Al$_{2}$Ca$_{3}$Se$_{6}$ (R3) | BLYP | volume of the unit cell (hexagonal axes): 1033 Å³ | number of formula units Z: 3 | volume per atom: 31.30 Å³
TaNbCo10 (C2/m) | r2SCAN+rVV10 | unit cell volume: 277.4 Å³ | number of formula units Z: 2
In$_{2}$GeTe$_{4}$ (I$\bar{4}$m2) | PBEsol | cell volume: 410.5 Å³ | number of atoms in the cell: 14
UBa$_{2}$O$_{2}$Br$_{2}$F$_{4}$ (C2/m) | r2SCAN | cell volume: 465.3 Å³ | number of atoms in the cell: 22 | volume per atom: 21.15 Å³
marcasite-type iron diselenide | PET-OMAD-S (machine-learned potential) | unit cell volume: 95.31 Å³ | number of atoms in the cell: 6 | volume per atom: 15.89 Å³
Fe$_{4}$NbTi$_{3}$ (P4/mmm) | r2SCAN | unit cell volume (8 atoms): 110.6 Å³
MgRb$_{6}$F$_{8}$ (Fm$\bar{3}$m) | r2SCAN | unit cell volume: 1307 Å³ | number of atoms in the cell: 60
CuGaTeSe (I212121) | r2SCAN+rVV10 | cell volume V (Z = 4): 386.7 Å³ | volume per atom: 24.17 Å³
CsZnSb (P4/nmm) | r2SCAN | volume of the conventional unit cell: 201.9 Å³ | number of atoms in the cell: 6 | volume per atom: 33.65 Å³
Sn$_{3}$S$_{2}$Se$_{4}$ (P3m1) | r2SCAN+rVV10 | unit cell volume (Z = 1): 227.0 Å³
Al$_{3}$Ni$_{2}$Ca (P6/mmm) | PBEsol | cell volume V: 95.64 Å³ | number of formula units Z: 1
Rh$_{2}$BaO$_{4}$ (Pmmn) | r2SCAN | unit cell volume: 401.8 Å³ | number of atoms in the cell: 28
VW$_{3}$ (Fm$\bar{3}$m) | MACE-MPA-0 (machine-learned potential) | unit cell volume: 247.7 Å³ | number of atoms in the cell: 16
Pt$_{5}$Ir (C2/m) | r2SCAN | unit-cell volume: 181.3 Å³ | number of atoms in the cell: 12
SbCrF$_{6}$ (R$\bar{3}$) | r2SCAN (remark: doubtful: two programs disagree under PBEsol) | volume of the unit cell (hexagonal axes): 346.1 Å³ | number of atoms in the cell: 24
Sb$_{4}$B$_{2}$O$_{9}$ (P2$_{1}$2$_{1}$2) | HSE06 | unit cell volume (Z = 2): 635.4 Å³
B$_{4}$N$_{3}$P (Cm) | vdW-DF2 | unit cell volume (Z = 2): 121.6 Å³
Y$_{2}$In$_{5}$ScN$_{8}$ (Pm) | PET-OMat-S (machine-learned potential) | unit cell volume: 212.7 Å³ | number of formula units Z: 1 | volume per atom: 13.29 Å³
PtIr$_{2}$Fe (P2/m) | r2SCAN | volume of the conventional unit cell (4 atoms): 56.36 Å³ | volume per atom: 14.09 Å³
FeCsO$_{2}$ (I$\bar{4}$2d) | r2SCAN+U | conventional cell volume: 296.6 Å³ | number of atoms in the cell: 16
HfZr2N4 (Pnma) | r2SCAN | unit cell volume: 328.2 Å³ | number of formula units Z: 4
PdLiNaS$_{2}$ (Imm2) | r2SCAN | cell volume V: 204.5 Å³ | number of atoms in the cell: 10
Ga$_{3}$CdCa (I$\bar{4}$m2) | r2SCAN+SOC | unit-cell volume (Z = 2): 208.8 Å³
ZnPtCoZr (F$\bar{4}$3m) | PBEsol | cell volume V: 238.4 Å³ | number of formula units Z: 4